Calculations on RePt5 (Cmmm) with vdW-DF (remark: doubtful: it includes the strain energy of another functional's geometry) yield a ΔE$_f$ of 0.0 eV/atom. With r2SCAN, we obtain for PuP$_2$ClO$_8$ (C2/m) a ΔE$_f$ of -2.2 eV/atom. Calculations on ZrWTeO$_8$ (P2) with r2SCAN yield a ΔE$_f$ of -2.1 eV/atom. Calculations on Cu$_3$FeSe$_2$S$_2$ (Cmm2) with PET-OMat-S (machine-learned potential) yield a ΔE$_f$ of -0.2 eV/atom. With r²SCAN+rVV10, we obtain for Te$_3$Br (P-1) a ΔE$_f$ of -0.1 eV/atom. Calculations on CsAu$_2$F$_7$ (C2/c) with r2SCAN yield a ΔE$_f$ of -1.6 eV/atom. Calculations on rock-salt MgS (Fm-3m) with rVV10 yield a ΔE$_f$ of -1.5 eV/atom. Experiment gives MgS (Fm-3m) a formation enthalpy of -346 kJ/mol, or -1.793 eV/atom (298.15 K). Calculations on Ag$_4$HgGe$_2$S$_7$ (Cc) with WC (remark: doubtful: it includes the strain energy of another functional's geometry) yield a ΔE$_f$ of -0.2 eV/atom.